DFT results

crystal, symmetry, case, functional, remark, result
Ga2TeSe2, I41md, selenium-site nitrogen, r2SCAN+rVV10 with HSE06 band edges, further charges may be stable, zero-phonon line for electron capture in charge state 0 1.83 eV; reorganisation energy λ for electron capture by a centre of charge 0 0.50 eV; mean phonon energy of the q → q − 1 electron-capture transition with q = 0 32 meV; lower bound on the electron–phonon coupling strength (Huang–Rhys S) for electron capture at defect charge 0 15.5; classical ΔEb for nonradiative electron capture at charge 0 0.89 eV; luminescence peak if a centre of charge 0 captures an electron radiatively 1.33 eV
CuNi5Se8, F-43m, -, r²SCAN, -, site-projected magnetic moment of Cu -0.04 μ_B
Cr3VTe8, P-1, -, r2SCAN+rVV10, -, saturation magnetization 0.32 T; Fermi-level spin polarization 27 %
Mg2NiO3, C2/m, "(111) surface, ending in MgNiO2 over Mg2O2", r2SCAN+U, -, surface energy per unit area 1.83 J/m^2